{"formula": "Y5GaS4", "sg": "I4/m, no. 87", "xc": "DFT-r2SCAN", "mean atoms-in-molecules (AIM) basin volume for Y [Å3]": 15.6, "mean atoms-in-molecules (AIM) basin volume for Ga [Å3]": 32.5, "mean atoms-in-molecules (AIM) basin volume for S [Å3]": 27.7}
{"formula": "Ra2HfSnO6", "sg": "Fm-3m, no. 225", "xc": "DFT-r2SCAN", "mean atoms-in-molecules (AIM) basin volume for Ra [Å3]": 24.1, "mean atoms-in-molecules (AIM) basin volume for Hf [Å3]": 9.9, "mean atoms-in-molecules (AIM) basin volume for Sn [Å3]": 9.9, "mean atoms-in-molecules (AIM) basin volume for O [Å3]": 13.3}
{"formula": "La2Ru2In3", "sg": "P-1", "xc": "DFT-r2SCAN", "mean atoms-in-molecules (AIM) basin volume for La [Å3]": 23.2, "mean atoms-in-molecules (AIM) basin volume for Ru [Å3]": 23.6, "mean atoms-in-molecules (AIM) basin volume for In [Å3]": 23.5}
{"formula": "Na2PdIn2O6", "sg": "C2/m, no. 12", "xc": "DFT-r2SCAN", "mean atoms-in-molecules (AIM) basin volume for Na [Å3]": 8.5, "mean atoms-in-molecules (AIM) basin volume for Pd [Å3]": 11.2, "mean atoms-in-molecules (AIM) basin volume for In [Å3]": 12.1, "mean atoms-in-molecules (AIM) basin volume for O [Å3]": 15.1}
{"formula": "Sc3Mg2Ru", "sg": "P4/mmm, no. 123", "xc": "DFT-r2SCAN", "mean atoms-in-molecules (AIM) basin volume for Sc [Å3]": 15.0, "mean atoms-in-molecules (AIM) basin volume for Mg [Å3]": 24.9, "mean atoms-in-molecules (AIM) basin volume for Ru [Å3]": 32.6}
{"formula": "NaTc12Br25", "sg": "P-1", "xc": "r2SCAN+rVV10", "mean atoms-in-molecules (AIM) basin volume for Na [Å3]": 11.1, "mean atoms-in-molecules (AIM) basin volume for Tc [Å3]": 15.3, "mean atoms-in-molecules (AIM) basin volume for Br [Å3]": 34.4}
{"formula": "Mn3Al2Si3O12", "sg": "Ia-3d, no. 230", "xc": "r2SCAN+U", "mean atoms-in-molecules (AIM) basin volume for Mn [Å3]": 9.8, "mean atoms-in-molecules (AIM) basin volume for Al [Å3]": 3.1, "mean atoms-in-molecules (AIM) basin volume for Si [Å3]": 2.8, "mean atoms-in-molecules (AIM) basin volume for O [Å3]": 12.7}
{"formula": "YB2C", "sg": "P42/mbc, no. 135", "xc": "DFT-r2SCAN", "mean atoms-in-molecules (AIM) basin volume for Y [Å3]": 13.4, "mean atoms-in-molecules (AIM) basin volume for B [Å3]": 7.8, "mean atoms-in-molecules (AIM) basin volume for C [Å3]": 14.2}
{"formula": "CaZr2Ir2", "sg": "I4/mmm, no. 139", "xc": "DFT-r2SCAN", "mean atoms-in-molecules (AIM) basin volume for Ca [Å3]": 14.8, "mean atoms-in-molecules (AIM) basin volume for Zr [Å3]": 15.7, "mean atoms-in-molecules (AIM) basin volume for Ir [Å3]": 32.9}
{"formula": "SrGd2PtO5", "sg": "P4/mbm", "xc": "DFT-r2SCAN", "mean atoms-in-molecules (AIM) basin volume for Sr [Å3]": 17.3, "mean atoms-in-molecules (AIM) basin volume for Gd [Å3]": 13.6, "mean atoms-in-molecules (AIM) basin volume for Pt [Å3]": 18.6, "mean atoms-in-molecules (AIM) basin volume for O [Å3]": 12.5}
{"formula": "CaPdAu3", "sg": "Cmcm, no. 63", "xc": "DFT-r2SCAN", "mean atoms-in-molecules (AIM) basin volume for Ca [Å3]": 13.8, "mean atoms-in-molecules (AIM) basin volume for Pd [Å3]": 17.9, "mean atoms-in-molecules (AIM) basin volume for Au [Å3]": 23.0}
{"formula": "Sr2AgZn6Al", "sg": "C2/m, no. 12", "xc": "DFT-r2SCAN", "mean atoms-in-molecules (AIM) basin volume for Sr [Å3]": 21.2, "mean atoms-in-molecules (AIM) basin volume for Ag [Å3]": 26.6, "mean atoms-in-molecules (AIM) basin volume for Zn [Å3]": 21.3, "mean atoms-in-molecules (AIM) basin volume for Al [Å3]": 19.8}